When ZrMo3B2C2 (Amm2) is calculated with r²SCAN, the modulus of rigidity (G) is 185 GPa and the Young's modulus (Y) is 457 GPa.
We ran RPA@r²SCAN on hexagonal Hf$_{4}$MgGaN$_{2}$ (P$\bar{6}$m2, hexagonal) and found that its enthalpy of formation is -0.99 eV/atom.
When holes in tetragonal Ta$_{2}$CrB$_{2}$ (P4/mbm, tetragonal) is calculated with r²SCAN + spin-orbit coupling (remark: The undoped crystal's own electrons and holes change the coefficient by 10 μV/K or more up to 10²¹ per cm³ at 300 K, up to 10²¹ at 600 K and up to 10²¹ at 900 K, and the second set's often at heavier doping and lower temperature too. Those values hang on the overlap, and on giving electrons and holes the same relaxation time. r2SCAN can close a real gap), the (S²σ/τ)_max at T = 300 K is 2.5 ×10¹⁰ W/(m K² s), the (S²σ/τ)_max at T = 600 K is 4.9 ×10¹⁰ W/(m K² s) and the (S²σ/τ)_max at T = 900 K is 4.1 ×10¹⁰ W/(m K² s).
We ran r²SCAN on monoclinic Li$_{4}$CuOsO$_{6}$ (C2, monoclinic) and found that its μ_0M_s is 0.11 T.
We ran r²SCAN on Ca2SiB2O7 (P-421m) and found that its 11 component of the elastic stiffness tensor in Voigt notation is 314 GPa, its 12 component of the elastic stiffness tensor in Voigt notation is 107 GPa, its 13 component of the elastic stiffness tensor in Voigt notation is 78.3 GPa, its 33 component of the elastic stiffness tensor in Voigt notation is 254 GPa, its 44 component of the elastic stiffness tensor in Voigt notation is 79.0 GPa and its 66 component of the elastic stiffness tensor in Voigt notation is 113 GPa.
When C18H22N4O4 (P-1) is calculated with r²SCAN+rVV10, the m* of holes at 14° from the normal to (100) is 35 m₀.
When KScO2 (I-42d) is calculated with diffusion Monte Carlo on cohesion (with LDA's fixed nodes, against r²SCAN), the DMC correction to the cohesive energy is -0.08 eV/atom.
We ran r²SCAN on orthorhombic CuMgGeO$_{4}$ (Imma, orthorhombic) and found that its pressure coefficient of the band gap dE_g/dP is -6.3 meV/GPa, its calculated ∂E$_{g}$/∂(ln V) is 1.07 eV, its calculated derivative of the smallest direct gap with respect to ln V is 0.81 eV, its logarithmic derivative of the magnetic moment with respect to volume is 0.08 and its bulk modulus −V(∂P/∂V) is 169 GPa.
When a film of AlGaN$_{2}$(010) [wurtzite (10-10)] on rhombohedral Al$_{2}$O$_{3}$(01$\bar{1}$2) is calculated with r²SCAN+rVV10 with HSE06 band edges, the valence band offset (AlGaN$_{2}$ relative to Al$_{2}$O$_{3}$) is 1.38 eV and the conduction band offset (AlGaN$_{2}$ relative to Al$_{2}$O$_{3}$) is -2.43 eV.
When tetragonal TiNb$_{2}$Ga$_{4}$ (I4/mmm, tetragonal) is calculated with r²SCAN, the modulus of rigidity (G) is 80.0 GPa, the Young's modulus (Y) is 201 GPa, the ν is 0.26, the ρ is 7.31 g/cm³, the bulk modulus −V(∂P/∂V) is 139 GPa and the A$_{U}$ is 0.47.
When RbIrS2 (P-3m1) is calculated with TM, the volume per atom is 21.2 Å^3/atom.
When tetragonal BeHg$_{3}$Te$_{4}$ (I$\bar{4}$2m, tetragonal) is calculated with SevenNet-0 (machine-learned potential), the K$_{0}$ is 35 GPa.
When tetragonal RbCl$_{2}$ (I4/mmm, tetragonal) ((110) in-plane biaxial strain of -1.5%) is calculated with r²SCAN, the CBM effective mass is 1.46 m₀.
We ran HSE06 on SrSb2B2O7 (R32) and found that its calculated band gap E$_{g}$ is 3.38 eV.
We ran TM on a neutral B vacancy in rhombohedral Ga$_{4}$BP$_{5}$ (R3m, rhombohedral) (40-atom host supercell) (remark: doubtful: the moment doesn't fit the electron count, so bands are partly filled on this k-mesh) and found that its calculated electronic gap between occupied and empty levels is 0.000 eV.
When trigonal AlSiP (P3m1, trigonal) is calculated with r²SCAN + spin-orbit coupling, the undoped Seebeck coefficient α at 600 K (scattering rate ∝ DOS) is -412 μV K⁻¹ and the undoped Seebeck coefficient α at 900 K (scattering rate ∝ DOS) is -292 μV K⁻¹.
We ran r²SCANh on monoclinic LiSr$_{3}$AlSb$_{2}$Se$_{2}$ (P2/m, monoclinic) and found that its enthalpy of formation is -1.54 eV/atom.
We ran r²SCAN on trigonal RbKCuF$_{6}$ (P312, trigonal) and found that its Cu–F nearest-neighbor distance is 1.83 Å, its K–F nearest-neighbor distance is 2.59 Å and its Rb–F nearest-neighbor distance is 2.85 Å.
When monoclinic Ni$_{4}$Cu$_{2}$Zn (C2/m, monoclinic) is calculated with r²SCAN, the 44 component of the elastic stiffness tensor in Voigt notation is 112 GPa, the 55 component of the elastic stiffness tensor in Voigt notation is 66.0 GPa, the 66 component of the elastic stiffness tensor in Voigt notation is 112 GPa, the 15 component of the elastic stiffness tensor in Voigt notation is -36.1 GPa, the 25 component of the elastic stiffness tensor in Voigt notation is -0.7 GPa and the 35 component of the elastic stiffness tensor in Voigt notation is 36.2 GPa.
We ran HLE17 on Ba3Fe2GeO9 (P-3m1) (remark: doubtful) and found that its average DOS within approximately ±0.4 eV of the Fermi level is 0.322 states/eV per atom.
We ran r²SCAN on trigonal AgIrTeO$_{6}$ (P$\bar{3}$1c, trigonal) and found that its Pugh's ductility index (B/G) is 2.86, its v$_{l}$ is 4.12 km/s, its shear-wave speed c$_{s}$ is 2.01 km/s, its average speed of sound is 2.26 km/s, its Debye temperature θ$_{D}$ is 287 K and its minimum phonon thermal conductivity is 0.83 W/(m·K).
When the (111) surface of TaMoO4 (Cmmm) (ending in 2 O over TaMo) is calculated with r²SCAN+U, the surface energy γ is 1.50 J/m2.
When rhombohedral Fr$_{4}$CdBi$_{2}$ (R$\bar{3}$m, rhombohedral) is calculated with r²SCAN+rVV10 shifted to the HSE06 gap, the refractive index n (λ → ∞) is 2.61, the electronic part of the relative permittivity (ε$_{el}$) is 6.79, the n at 589 nm is 3.59, the static electronic birefringence is 0.442, the Δn(589 nm) is 1.706 and the direct absorption edge (α = 1 μm⁻¹) is 1.37 eV.
We ran r²SCAN + spin-orbit coupling on rhombohedral BaSeF$_{6}$ (R$\bar{3}$m, rhombohedral) and found that its spin splitting of the valence band is 0.00 meV, its spin-splitting parameter α of the valence band is 0.00 eV Å, its SOC-induced conduction-band spin splitting is 0.00 meV and its conduction-band spin-splitting coefficient α is 0.00 eV Å.